Mg14ZnSi in #38 was studied in r2SCAN meta-GGA, where its Zn 3d orbital occupancy per atom equals 10, its Zn 3d-band center vs. E_F (occupied states) equals -7.44 eV, its Si 3p orbital occupancy per atom equals 4.1 and its Si 3p-band center vs. E_F (occupied states) equals -2.81 eV.

Y2BiNpO8 in Cmmm was studied in r2SCAN meta-GGA, where its Y 4d orbital occupancy per atom equals 1.1, its yttrium 4d band centre (filled states only, valence band top at zero) equals -3.11 eV, its Bi 6s orbital occupancy per atom equals 1.5, its bismuth 6s band centre (filled states only, valence band top at zero) equals -8.32 eV, its Bi 6p orbital occupancy per atom equals 1.1 and its bismuth 6p band centre (filled states only, valence band top at zero) equals -4.25 eV.

Within r2SCAN meta-GGA, Sr3BiO6 in #14 is found to have a Bi 6s orbital occupancy per atom of 1.0, a Bi 6s-band center vs. E_F (occupied states) of -7.82 eV, a Bi 6p orbital occupancy per atom of 1.1, a Bi 6p-band center vs. E_F (occupied states) of -3.21 eV, an O 2p orbital occupancy per atom of 5.1 and an O 2p-band center vs. E_F (occupied states) of -1.23 eV.

C19H15NO2 in P-1 was studied in r²SCAN+rVV10, where its N 2p orbital occupancy per atom equals 3.4 and its nitrogen 2p band centre (filled states only, valence band top at zero) equals -6.02 eV.

ScMoO4F in C2/m was studied in r2SCAN meta-GGA, where its F 2p orbital occupancy per atom equals 5.6 and its fluorine 2p band centre (filled states only, valence band top at zero) equals -2.53 eV.

Within r2SCAN meta-GGA, Ca8Rh2Ir in #8 is found to have a Rh 4d orbital occupancy per atom of 9.1, a Rh 4d-band center vs. E_F (occupied states) of -1.73 eV, an Ir 5d orbital occupancy per atom of 8.9 and an Ir 5d-band center vs. E_F (occupied states) of -1.92 eV.

MnReF6 in #148 was studied in r²SCAN+U, where its Mn 3d orbital occupancy per atom equals 5.1, its manganese 3d band centre (filled states only, valence band top at zero) equals -2.41 eV, its Re 5d orbital occupancy per atom equals 4.3, its rhenium 5d band centre (filled states only, valence band top at zero) equals -3.33 eV, its F 2p orbital occupancy per atom equals 5.6 and its fluorine 2p band centre (filled states only, valence band top at zero) equals -5.30 eV.

Ba2SrMgIn2 in Pmc21 was studied in r2SCAN meta-GGA, where its Ba 5p orbital occupancy per atom equals 6.0, its Ba 5p-band center vs. E_F (occupied states) equals -14.28 eV, its In 5s orbital occupancy per atom equals 1.7, its In 5s-band center vs. E_F (occupied states) equals -5.11 eV, its In 5p orbital occupancy per atom equals 3.4 and its In 5p-band center vs. E_F (occupied states) equals -0.96 eV.

Within r²SCAN+rVV10, CeEuCuTeSe2 in #63 is found to have a Cu 3d orbital occupancy per atom of 9.8, a copper 3d band centre (filled states only, valence band top at zero) of -2.96 eV, a Te 5s orbital occupancy per atom of 1.6, a tellurium 5s band centre (filled states only, valence band top at zero) of -11.85 eV, a Te 5p orbital occupancy per atom of 4.6 and a tellurium 5p band centre (filled states only, valence band top at zero) of -3.42 eV.

La4O3N2 in #12 was studied in r2SCAN meta-GGA, where its N 2p orbital occupancy per atom equals 3.8 and its nitrogen 2p band centre (filled states only, valence band top at zero) equals -0.66 eV.

Ta2RuPt in #123 was studied in r2SCAN meta-GGA, where its Ta 5d orbital occupancy per atom equals 3.9, its Ta 5d-band center vs. E_F (occupied states) equals -2.70 eV, its Ru 4d orbital occupancy per atom equals 7.3, its Ru 4d-band center vs. E_F (occupied states) equals -2.59 eV, its Pt 5d orbital occupancy per atom equals 8.7 and its Pt 5d-band center vs. E_F (occupied states) equals -4.36 eV.

Within r²SCAN+rVV10, C12H13N7O3 in #2 is found to have a N 2p orbital occupancy per atom of 3.5 and a nitrogen 2p band centre (filled states only, valence band top at zero) of -5.03 eV.

MnPd4Pt4 in #139 was studied in r2SCAN meta-GGA, where its Mn 3d orbital occupancy per atom equals 5.5, its Mn 3d-band center vs. E_F (occupied states) equals -2.71 eV, its Pd 4d orbital occupancy per atom equals 9.3, its Pd 4d-band center vs. E_F (occupied states) equals -2.77 eV, its Pt 5d orbital occupancy per atom equals 9.0 and its Pt 5d-band center vs. E_F (occupied states) equals -3.11 eV.

NaCuSe in P4/nmm was studied in r2SCAN meta-GGA, where its Cu 3d orbital occupancy per atom equals 9.8, its copper 3d band centre (filled states only, valence band top at zero) equals -2.06 eV, its Se 4p orbital occupancy per atom equals 5.1 and its selenium 4p band centre (filled states only, valence band top at zero) equals -3.61 eV.

ScNiIr2B in #123 was studied in r2SCAN meta-GGA, where its B 2p orbital occupancy per atom equals 2.7 and its B 2p-band center vs. E_F (occupied states) equals -5.56 eV.

Within r2SCAN meta-GGA, V4Al5 in #12 is found to have a V 3d orbital occupancy per atom of 4.0, a V 3d-band center vs. E_F (occupied states) of -1.57 eV, an Al 3p orbital occupancy per atom of 2.3 and an Al 3p-band center vs. E_F (occupied states) of -3.54 eV.

NiZrF6 in #148 was studied in r²SCAN+U, where its Ni 3d orbital occupancy per atom equals 8.1, its nickel 3d band centre (filled states only, valence band top at zero) equals -1.29 eV, its Zr 4d orbital occupancy per atom equals 1.5, its zirconium 4d band centre (filled states only, valence band top at zero) equals -3.74 eV, its F 2p orbital occupancy per atom equals 5.6 and its fluorine 2p band centre (filled states only, valence band top at zero) equals -2.79 eV.

Rh2AgZn9 in #123 was studied in r2SCAN meta-GGA, where its Rh 4d orbital occupancy per atom equals 8.9, its Rh 4d-band center vs. E_F (occupied states) equals -2.57 eV, its Ag 4d orbital occupancy per atom equals 9.9, its Ag 4d-band center vs. E_F (occupied states) equals -5.72 eV, its Zn 3d orbital occupancy per atom equals 10 and its Zn 3d-band center vs. E_F (occupied states) equals -7.83 eV.

C4H8Cl4N3O2P3 in #9 was studied in r²SCAN+rVV10, where its C 2p orbital occupancy per atom equals 3.0, its carbon 2p band centre (filled states only, valence band top at zero) equals -4.10 eV, its H 1s orbital occupancy per atom equals 0.8, its hydrogen 1s band centre (filled states only, valence band top at zero) equals -4.61 eV, its P 3p orbital occupancy per atom equals 1.5 and its phosphorus 3p band centre (filled states only, valence band top at zero) equals -5.83 eV.

HgZn(SeCN)4 in #82 was studied in r2SCAN meta-GGA, where its Hg 5d orbital occupancy per atom equals 10, its mercury 5d band centre (filled states only, valence band top at zero) equals -5.87 eV, its Zn 3d orbital occupancy per atom equals 9.9, its zinc 3d band centre (filled states only, valence band top at zero) equals -5.50 eV, its C 2p orbital occupancy per atom equals 2.1 and its carbon 2p band centre (filled states only, valence band top at zero) equals -4.10 eV.

Within r2SCAN meta-GGA, ZrHg3 in #221 is found to have a Zr 4d orbital occupancy per atom of 3.6, a Zr 4d-band center vs. E_F (occupied states) of -1.52 eV, a Hg 5d orbital occupancy per atom of 9.9 and a Hg 5d-band center vs. E_F (occupied states) of -7.48 eV.

GaSi64 in #215 was studied in r2SCAN meta-GGA, where its Ga 4s orbital occupancy per atom equals 1.4, its Ga 4s-band center vs. E_F (occupied states) equals -6.02 eV, its Ga 4p orbital occupancy per atom equals 1.7, its Ga 4p-band center vs. E_F (occupied states) equals -8.23 eV, its Si 3p orbital occupancy per atom equals 2.8 and its Si 3p-band center vs. E_F (occupied states) equals -4.68 eV.

Within r2SCAN meta-GGA, BaZn2Ga2 in I4/mmm is found to have a Ga 4p orbital occupancy per atom of 2.8 and a Ga 4p-band center vs. E_F (occupied states) of -2.49 eV.

Within r²SCAN+U, K2Co(NO2)2Cl2 in P-1 is found to have a Cl 3p orbital occupancy per atom of 5.7, a chlorine 3p band centre (filled states only, valence band top at zero) of -1.87 eV, an O 2p orbital occupancy per atom of 4.4 and an oxygen 2p band centre (filled states only, valence band top at zero) of -4.29 eV.

RbLiAl2Cl8 in #148 was studied in r²SCAN+rVV10, where its Rb 4p orbital occupancy per atom equals 6.0, its rubidium 4p band centre (filled states only, valence band top at zero) equals -8.30 eV, its Al 3p orbital occupancy per atom equals 1.5, its Cl 3p orbital occupancy per atom equals 5.5 and its chlorine 3p band centre (filled states only, valence band top at zero) equals -1.25 eV.

Within r2SCAN meta-GGA, ScCoH3 in #63 is found to have a Sc 3d orbital occupancy per atom of 1.9, a scandium 3d band centre (filled states only, valence band top at zero) of -3.16 eV, a Co 3d orbital occupancy per atom of 7.9, a cobalt 3d band centre (filled states only, valence band top at zero) of -1.87 eV, a H 1s orbital occupancy per atom of 1.3 and a hydrogen 1s band centre (filled states only, valence band top at zero) of -5.87 eV.

Within r²SCAN+rVV10, Ba2AgGaS4 in #14 is found to have a Ga 4p orbital occupancy per atom of 1.8, a S 3p orbital occupancy per atom of 5.1 and a sulfur 3p band centre (filled states only, valence band top at zero) of -1.95 eV.

Ni2MnRhO6 in #146 was studied in r²SCAN+U, where its Ni 3d orbital occupancy per atom equals 8.2, its Ni 3d-band center vs. E_F (occupied states) equals -3.40 eV, its Mn 3d orbital occupancy per atom equals 4.8, its Mn 3d-band center vs. E_F (occupied states) equals -4.70 eV, its Rh 4d orbital occupancy per atom equals 7.0 and its Rh 4d-band center vs. E_F (occupied states) equals -3.23 eV.

Within r²SCAN+rVV10, SeF in P1 is found to have a Se 4p orbital occupancy per atom of 3.3, a selenium 4p band centre (filled states only, valence band top at zero) of -3.08 eV, a F 2p orbital occupancy per atom of 5.3 and a fluorine 2p band centre (filled states only, valence band top at zero) of -5.01 eV.

YInTeO6 in #149 was studied in r2SCAN meta-GGA, where its Te 5s orbital occupancy per atom equals 0.7, its tellurium 5s band centre (filled states only, valence band top at zero) equals -8.88 eV, its Te 5p orbital occupancy per atom equals 1.2, its tellurium 5p band centre (filled states only, valence band top at zero) equals -4.88 eV, its O 2p orbital occupancy per atom equals 5.0 and its oxygen 2p band centre (filled states only, valence band top at zero) equals -2.01 eV.

Within r2SCAN meta-GGA, Sm2Rh3Ge5 in Ibam is found to have a Sm 5d orbital occupancy per atom of 2.2, a Sm 5d-band center vs. E_F (occupied states) of -2.71 eV, a Rh 4d orbital occupancy per atom of 8.4, a Rh 4d-band center vs. E_F (occupied states) of -2.97 eV, a Ge 4s orbital occupancy per atom of 1.3 and a Ge 4s-band center vs. E_F (occupied states) of -9.10 eV.

Ti6Pt7Ga16 in #225 was studied in r2SCAN meta-GGA, where its Ga 4p orbital occupancy per atom equals 2.3 and its Ga 4p-band center vs. E_F (occupied states) equals -4.49 eV.